{"formula": "Ti3V2O9", "sg": "C2/c, #15", "xc": "r²SCAN+U, quasi-harmonic to first order, at constant pressure, with the electrons' part, if any", "heat capacity at constant pressure at 300 K (r2SCAN+U) [J/(mol K)]": 263}
{"formula": "Ba2ZnPN", "sg": "P21/m", "xc": "r²SCAN+rVV10", "molar heat capacity at constant volume at 50 K [J/(mol K)]": 43.0, "molar heat capacity at constant volume at 100 K [J/(mol K)]": 79.0, "molar heat capacity at constant volume at 200 K [J/(mol K)]": 106.0, "molar heat capacity at constant volume at 298 K [J/(mol K)]": 115.0, "molar heat capacity at constant volume at 600 K [J/(mol K)]": 122.0, "molar heat capacity at constant volume at 1000 K [J/(mol K)]": 123.5}
{"formula": "3R-MoS2", "sg": "R3m, #160", "xc": "r²SCAN+rVV10", "entropy of lattice vibrations at 50 K [J/(mol K)]": 3.3, "entropy of lattice vibrations at 100 K [J/(mol K)]": 12.9, "entropy of lattice vibrations at 200 K [J/(mol K)]": 39.0, "entropy of lattice vibrations at 298 K [J/(mol K)]": 62.1, "entropy of lattice vibrations at 600 K [J/(mol K)]": 109.5, "entropy of lattice vibrations at 1000 K [J/(mol K)]": 146.4, "experiment": "MoS2 (P63/mmc): standard entropy 62.57 J/(mol K) (298 K)"}
{"formula": "Ti6C5", "sg": "C2/m, #12", "xc": "DFT (r2SCAN)", "entropy of lattice vibrations at 50 K [J/(mol K)]": 2, "entropy of lattice vibrations at 100 K [J/(mol K)]": 18, "entropy of lattice vibrations at 200 K [J/(mol K)]": 79, "entropy of lattice vibrations at 298 K [J/(mol K)]": 145, "entropy of lattice vibrations at 600 K [J/(mol K)]": 302, "entropy of lattice vibrations at 1000 K [J/(mol K)]": 434}
{"formula": "Au8InSb4", "sg": "P-1", "xc": "DFT (r2SCAN)", "energy above the convex hull [meV atom⁻¹]": 59, "cohesive energy E_c [eV per atom]": 3.09, "density of states at the Fermi energy [per eV per atom]": 0.36, "bare linear specific-heat coefficient γ_b [mJ/(mol K²)]": 11.2, "crystal density [g/cc]": 12.44, "formation energy per atom including spin-orbit coupling [eV per atom]": -0.011}
{"formula": "LaRhNiSnSb", "sg": "P4/nmm, #129", "xc": "PBEsol+DMFT", "electronic specific heat coefficient C_el/T [mJ/(mol K²)]": 7.780}
{"formula": "MnAl12", "sg": "Im-3", "case": "-0.75% biaxial strain in the (001) plane", "xc": "PBEsol+DMFT", "electronic specific heat coefficient C_el/T [mJ/(mol K²)]": 7.44}
{"formula": "Ba3GaN3", "sg": "P63/m, #176", "xc": "DFT (r2SCAN)", "entropy of lattice vibrations at 50 K [J/(mol K)]": 32.9, "entropy of lattice vibrations at 100 K [J/(mol K)]": 86.1, "entropy of lattice vibrations at 200 K [J/(mol K)]": 168.0, "entropy of lattice vibrations at 298 K [J/(mol K)]": 226.1, "entropy of lattice vibrations at 600 K [J/(mol K)]": 340.2, "entropy of lattice vibrations at 1000 K [J/(mol K)]": 427.0}
{"formula": "Fe2VCSn", "sg": "P4/mmm, #123", "xc": "PBEsol+DMFT", "remark": "not the ground state", "electronic specific heat coefficient C_el/T [mJ/(mol K²)]": 94.85}
{"formula": "NdNi4B", "sg": "P6/mmm", "xc": "DFT (r2SCAN)", "energy above the convex hull [meV atom⁻¹]": 0.0, "density of states at the Fermi energy [per eV per atom]": 0.37, "bare linear specific-heat coefficient γ_b [mJ/(mol K²)]": 5.28, "crystal density [g/cc]": 8.55}
{"formula": "skutterudite LaPt4Ge12", "xc": "DFT (r2SCAN)", "superconducting energy gap [meV]": 2.1, "relative spread of SC gap values [%]": 11, "λ_L [nm]": 81, "ξ [nm]": 17, "electronic specific heat coefficient γ including electron-phonon enhancement [mJ/(K² mol of formula units)]": 64, "electronic density of states N(E_F) for both spin directions [per eV per atom]": 0.71, "experiment": "Sommerfeld coefficient 76 mJ/(mol K²) (filled skutterudite, specific heat)"}
{"formula": "BaNi5Sb2", "sg": "Immm, #71", "xc": "DFT (r2SCAN)", "energy above the convex hull [meV atom⁻¹]": 237, "cohesive energy E_c [eV per atom]": 3.94, "density of states at the Fermi energy [per eV per atom]": 0.88, "bare linear specific-heat coefficient γ_b [mJ/(mol K²)]": 16.56, "crystal density [g/cc]": 8.05, "formation energy per atom including spin-orbit coupling [eV per atom]": -0.138}
{"formula": "Zr3Pd4Bi4", "sg": "Pm, #6", "xc": "DFT (r2SCAN)", "energy above the convex hull [meV atom⁻¹]": 110, "cohesive energy E_c [eV per atom]": 4.36, "density of states at the Fermi energy [per eV per atom]": 0.30, "bare linear specific-heat coefficient γ_b [mJ/(mol K²)]": 7.9, "crystal density [g/cc]": 10.21, "formation energy per atom including spin-orbit coupling [eV per atom]": -0.449}
{"formula": "YAg5Zn2", "sg": "Immm, #71", "xc": "DFT (r2SCAN)", "energy above the convex hull [meV atom⁻¹]": 81, "cohesive energy E_c [eV per atom]": 2.79, "density of states at the Fermi energy [per eV per atom]": 0.36, "bare linear specific-heat coefficient γ_b [mJ/(mol K²)]": 6.88, "crystal density [g/cc]": 8.42}
{"formula": "TiAg2", "sg": "I4/mmm, #139", "xc": "PBEsol+DMFT", "electronic specific heat coefficient C_el/T [mJ/(mol K²)]": 11.886}
{"formula": "Ti3TaAl2C2", "sg": "P3m1", "xc": "PBEsol+DMFT at 600 K with a fixed double counting", "magnetic-ion contribution to the states at the poorer edge of the DMFT gap (0 if there is no gap or a wide band sets it) [%]": 0.00, "electronic heat capacity coefficient by DMFT [mJ/(mol K²)]": 6.64}